First-principles data

Compound	Symmetry	System	Method	Result
VRh	Cmmm	+4.5% equibiaxial strain in (100), other strain components zero	PBEsol+SOC	D(E) averaged from about 0.2 eV below to about 0.2 eV above E$_{F}$ 0.811 states/eV per atom; average Fermi velocity 2.336 10⁵ m/s
Au3AsTe4	I-42m	+1.5% biaxial strain in the (001) plane	r2SCAN	D(E) averaged from about 0.2 eV below to about 0.2 eV above E$_{F}$ 0.419 states/eV per atom; ΔE vs. the undeformed cell 1.609 meV per atom; mean biaxial stress (tension positive) 0.538 GPa
Fe$_{4}$Rh$_{5}$Cu	P4/mmm	(101) surface, 5.8 Å thick layer	r2SCAN+rVV10	D(E) averaged from about 0.2 eV below to about 0.2 eV above E$_{F}$ 0.511 states/eV per atom; spin polarization P close to the Fermi level -45.19 %; maximum atom-resolved spin moment 3.521 Bohr magnetons
ZrAuCu$_{2}$	Pmm2	keeping the ZrAuAg$_{2}$ lattice	r2SCAN	D(E) averaged from about 0.2 eV below to about 0.2 eV above E$_{F}$ 0.580 states/eV per atom; average Fermi velocity 4.787 10⁵ m/s; orientationally averaged unscreened plasma frequency 4.805 eV; product of resistivity and electron mean free path, averaged over directions 11.79 10⁻¹⁶ Ω m²
Ca$_{2}$LuS$_{3}$	P$\bar{3}$m1	-	WC	D(E) averaged from about 0.2 eV below to about 0.2 eV above E$_{F}$ 0.206 states/eV per atom
Sc$_{2}$TiRu$_{3}$Si$_{3}$	Amm2	-	PBEsol	D(E) averaged from about 0.2 eV below to about 0.2 eV above E$_{F}$ 0.369 states/eV per atom; isotropic shear modulus μ (Hill approximation) 101.8 GPa; Young's modulus (Voigt–Reuss–Hill average) 258.0 GPa; VRH Poisson's ratio 0.267; polycrystalline longitudinal sound velocity 6.955 km s⁻¹; transverse wave speed c$_{T}$ in a polycrystalline solid 3.924 km s⁻¹
V$_{4}$WC$_{4}$N	R$\bar{3}$m	-	PBEsol	D(E) averaged from about 0.2 eV below to about 0.2 eV above E$_{F}$ 0.501 states/eV per atom
MgTaCo$_{4}$Ga$_{2}$	P4/mmm	-	r2SCAN	D(E) averaged from about 0.2 eV below to about 0.2 eV above E$_{F}$ 0.492 states/eV per atom; spin polarization P close to the Fermi level 46.95 %; maximum atom-resolved spin moment 0.556 Bohr magnetons
Co$_{2}$NiAg	P4mm	-	AM05	D(E) averaged from about 0.2 eV below to about 0.2 eV above E$_{F}$ 1.008 states/eV per atom; average Fermi velocity 2.931 10⁵ m/s; spin polarization P close to the Fermi level -65.60 %; maximum atom-resolved spin moment 1.599 Bohr magnetons
TiSn$_{2}$Se$_{6}$	C2/m	-	OFR2	D(E) averaged from about 0.2 eV below to about 0.2 eV above E$_{F}$ 0.165 states/eV per atom
Ru$_{4}$NiCu$_{5}$	P3m1	-	r2SCAN	D(E) averaged from about 0.2 eV below to about 0.2 eV above E$_{F}$ 0.910 states/eV per atom
LiCu$_{2}$Si	Fm$\bar{3}$m	at 15 gigapascals	LDA	D(E) averaged from about 0.2 eV below to about 0.2 eV above E$_{F}$ 0.196 states/eV per atom; average Fermi velocity 11.37 10⁵ m/s